Calculated properties

| formula | space group | system | experiment | theory | remark | result |
|---|---|---|---|---|---|---|
| CdSr2RhO5 | Immm | biaxial ε_∥ = -0.75%, (001) plane | - | PBEsol+DMFT | - | electronic heat capacity coefficient γ 5.769 mJ/(mol K²) |
| lepidocrocite (iron(III) oxide-hydroxide) (FeO(OH)) | Cmc2_1 | - | FeO(OH) (goethite, Pnma): heat capacity 74.32 J/(mol K) | r2SCAN+U+rVV10 | - | isochoric heat capacity (50 K) 5.2 J/(mol K); isochoric heat capacity (100 K) 20.0 J/(mol K); isochoric heat capacity (200 K) 46.0 J/(mol K); isochoric heat capacity (298 K) 61.2 J/(mol K); isochoric heat capacity (600 K) 80.4 J/(mol K); isochoric heat capacity (1000 K) 88.8 J/(mol K) |
| Ca2PdCu | P21/m | - | - | DFT-r2SCAN | - | energy above hull 8 meV/atom; cohesive energy 3.47 eV/atom; states at Fermi level 0.37 per eV per atom; unenhanced Sommerfeld coefficient 3.48 mJ/(mol K²); density 4.42 g/cm³ |
| Sc2RuAg3 | P4/mmm | - | - | DFT-r2SCAN | - | energy above hull 12 meV/atom; cohesive energy 4.19 eV/atom; states at Fermi level 0.34 per eV per atom; unenhanced Sommerfeld coefficient 4.86 mJ/(mol K²); density 8.00 g/cm³ |
| Ti3TaS8 | R-3m | - | - | r2SCAN+rVV10 | - | energy above hull 7 meV/atom; cohesive energy 5.41 eV/atom; states at Fermi level 0.37 per eV per atom; unenhanced Sommerfeld coefficient 10.6 mJ/(mol K²); density 4.05 g/cm³; formation energy with spin-orbit coupling -1.437 eV/atom |
| Ti2FeIr2CuGa2 | P-4m2 | - | - | PBEsol+DMFT | - | electronic heat capacity coefficient γ 20.264 mJ/(mol K²) |
| TiAl3-type VPt3 | - | under uniaxial strain of -2% in the [001] direction | - | PBEsol+DMFT | - | electronic heat capacity coefficient γ 15.240 mJ/(mol K²) |
| sodium silver nitrite (NaAg(NO2)2) | Fdd2 | - | - | DFT-r2SCAN | - | vibrational entropy (50 K) 35.2 J/(mol K); vibrational entropy (100 K) 88.0 J/(mol K); vibrational entropy (200 K) 169.6 J/(mol K); vibrational entropy (298 K) 225.6 J/(mol K); vibrational entropy (600 K) 338.4 J/(mol K); vibrational entropy (1000 K) 432.0 J/(mol K) |
| BaPdAs2 | Cmcm | - | - | PBEsol+DMFT | - | electronic heat capacity coefficient γ 2.512 mJ/(mol K²) |
| amorphous gallium-germanium-sulfur (14 at.% Ga, 11 at.% Ge and 75 at.% S) | - | - | - | r2SCAN+rVV10 | a learned potential made the glass | vibrational entropy at 300 K 3.73 k_B per atom; zero-point energy 42.2 meV/atom |
| BaLaCr2O8 | C2 | - | - | r2SCAN+U | - | energy above hull 116 meV/atom; states at Fermi level 0.52 per eV per atom; unenhanced Sommerfeld coefficient 14.6 mJ/(mol K²); density 3.83 g/cm³ |
| Tb3Pd7P4 | C2/m | - | - | DFT-r2SCAN | - | energy above hull 1 meV/atom; states at Fermi level 0.54 per eV per atom; unenhanced Sommerfeld coefficient 17.9 mJ/(mol K²); density 9.59 g/cm³ |
| Sc7Ge2Te2 | Imm2 | - | - | PBEsol, quasi-harmonic to first order, at constant pressure, with the electrons' part, if any | - | heat capacity at constant pressure at 300 K by PBEsol 272 J/(mol K) |
| CuInTiSe2S | Cmcm | - | - | DFT-r2SCAN | - | energy above hull 100 meV/atom; cohesive energy 4.01 eV/atom; states at Fermi level 0.05 per eV per atom; unenhanced Sommerfeld coefficient 0.78 mJ/(mol K²); density 5.61 g/cm³ |
| Ag3In | I4/mmm | - | - | DFT-r2SCAN | - | energy above hull 6 meV/atom; cohesive energy 2.80 eV/atom; states at Fermi level 0.29 per eV per atom; unenhanced Sommerfeld coefficient 2.72 mJ/(mol K²); density 9.92 g/cm³ |
| Ba2YbIrO6 | Fm-3m | - | - | DFT-r2SCAN | - | energy above hull 0.0 meV/atom; cohesive energy 5.57 eV/atom; states at Fermi level 0.29 per eV per atom; unenhanced Sommerfeld coefficient 6.9 mJ/(mol K²); density 8.53 g/cm³; formation energy with spin-orbit coupling -2.566 eV/atom |